Calculated properties

Q: What does r²SCAN give for the Mn-Fe-Al compound Mn3FeAl4 [P4/mmm]?
A: The magnetic moment is 0.59 μB per formula unit.

Task: estimate the GGA-PBEsol result for Ti2CrZnAl4 [P4/mmm].
Answer: magnetic moment per formula unit 0.00 μB

Task: estimate the r²SCAN result for GdTiO3 [Pnma].
Answer: total spin moment 7.99 μB per formula unit

Q: What does GGA-PBEsol give for the Mn-Ni compound MnNi5 [Cmmm]?
A: The net magnetic moment is 5.88 μB/formula unit.

Q: What does GGA-PBEsol give for the molybdenum aluminum boride Mo2Al3B2 [Cmmm]?
A: The net magnetic moment is 0.00 μB per formula unit.

Q: What does r²SCAN give for the gadolinium yttrium niobium oxide GdYNb2O8 [I-4m2] (remark: another spin order may be lower)?
A: The magnetic moment is 7.00 μB/formula unit.

Task: estimate the r²SCAN result for the Mn-Co-Ga-Al compound Mn4Co15Ga4Al14 [R-3m] (remark: the magnetic order is undecided).
Answer: magnetic moment 10.68 μB per formula unit

Q: What does r²SCAN give for the aluminum titanium oxide AlTi2O5 [Cmcm]?
A: The net moment is 1.00 μB per formula unit.

Task: estimate the r2SCAN+D4 result for PCl4 [P21].
Answer: net magnetic moment 0.00 μB per formula unit

Task: estimate the r²SCAN result for NaCl (sodium chloride) [R3m].
Answer: magnetic moment 0.00 μB per formula unit

Q: What does GGA-PBEsol give for the molybdenum niobium chromium nitride MoNb3CrN5 [Imm2] (remark: another spin order may be lower)?
A: The net magnetic moment is 2.48 μB per formula unit.

Q: What does r2SCAN+rVV10 give for the zinc thorium selenide Zn2ThSe4 [Cccm]?
A: The net magnetic moment per formula unit is 0.00 μB.